Computed values

[r²SCAN] Cr5Se7Cl (R3m): mass density = 5.15 g/cm^3, energy above the convex hull of competing phases = 53 meV per atom, E_coh = 3.66 eV atom⁻¹, D(EF) = 0.23 per eV per atom
[r2SCAN+D4] Si3(NH3)Cl11N (P1): mass density = 1.94 g/cm^3
[r²SCAN] ScVB4 (Pmmm): mass density = 4.35 g/cm^3, energy above the convex hull of competing phases = 30 meV per atom, E_coh = 6.43 eV atom⁻¹, D(EF) = 0.11 per eV per atom
[r2SCAN+rVV10] Ti2Mo3Si3 (I4/m): mass density = 6.74 g/cm^3, energy above the convex hull of competing phases = -19 meV per atom, E_coh = 5.93 eV atom⁻¹, D(EF) = 0.63 per eV per atom
[r2SCAN+U] NaFeIr2O8 (P2): mass density = 7.40 g/cm^3, energy above the convex hull of competing phases = 56 meV per atom, D(EF) = 0.09 per eV per atom
[GGA-PBEsol] zinc-blende boron monophosphide, -0.5% uniaxial strain along [110]: mass density = 3.015 g/cm^3, mean distance to the closest neighbouring atom = 1.953 Å, shortest bond length from P to its first coordination sphere = 1.953 Å, longest center-to-vertex distance in the P coordination polyhedron = 1.957 Å, average transverse strain = 0.061 % [observed: unstrained BP (cubic, F-43m): density 2.97 g/cm³]
[r²SCAN] BaSb2Te5 (P4/mmm): mass density = 6.04 g/cm^3, energy above the convex hull of competing phases = 253 meV per atom, E_coh = 2.68 eV atom⁻¹, D(EF) = 0.43 per eV per atom
[LDA] K2CdI2F2 (I4/mmm): mass density = 4.68 g/cm^3